Simulation summary

O4Sc2Sr (space group Fd-3m); DFT (PBEsol); highest zone-centre vibration of the computed cell: 627.0 cm⁻¹
BiBrTe (space group P21/m); r²SCAN+D3(BJ); highest zone-centre vibration of the computed cell: 157.4 cm⁻¹
ordered In0.25Ga0.5Al0.25As0.5P0.5 (space group P2); DFT (r2SCAN); highest zone-centre vibration of the computed cell: 403.4 cm⁻¹; energy of mixing from InGa2AlP4 and InGa2AlAs4 in the P-42m structure: 6.983 meV/atom
ordered Al0.25In0.75Se2 (space group Cm); rVV10; highest zone-centre vibration of the computed cell: 287.5 cm⁻¹